First-principles data

## LiMo₄N₅ in R3m
r2SCAN with the coupling to phonons results
r2SCAN Sommerfeld coefficient: 22.65 mJ/(mol K²)